Crystal & Symmetry & Case & Theory & Remark & Result \\
\hline
BaMg3TiN4 & Cm & K on Ba's site & r2SCAN with HSE06 band edges & further charges may be stable & emission FWHM at 300 K for electron capture in charge state 0 0.44 eV \\
Ag2InAlSe4 & I-4 & Cr on In's site & r2SCAN+rVV10 with HSE06 band edges & - & emission FWHM at 300 K for electron capture in charge state +1 0.27 eV \\
θ-Al$_2$O$_3$ & C2/m & aluminum-site beryllium, site 4i at 0.09 0 0.3 & hybrid DFT (HSE06) & further charges may be stable & emission FWHM at 300 K for electron capture in charge state 0 0.87 eV \\
O1-NiO$_2$ & - & nickel vacancy & r2SCAN+rVV10 with HSE06 band edges & further charges may be stable & FWHM at 300 K of the luminescence from hole capture by a centre of charge -1 0.23 eV \\
Mg$_3$TeO$_6$ & R3 & oxygen-site fluorine, site 9b at 0.05 0.37 0.28 & r2SCAN with HSE06 band edges & - & FWHM at 300 K of the luminescence from hole capture by a centre of charge 0 0.82 eV \\
corundum-type Mg$_4$Nb$_2$O$_9$ & - & niobium-site titanium & r2SCAN with HSE06 band edges & further charges may be stable & emission FWHM at 300 K for electron capture in charge state 0 0.67 eV \\
HfZrO$_4$ & P2$_1$ & hafnium-site aluminum & r2SCAN with HSE06 band edges & further charges may be stable & emission FWHM at 300 K for electron capture in charge state 0 0.70 eV \\
aragonite (CaCO$_3$) & - & calcium-site sodium & r2SCAN with HSE06 band edges & further charges may be stable & emission FWHM at 300 K for electron capture in charge state 0 0.75 eV \\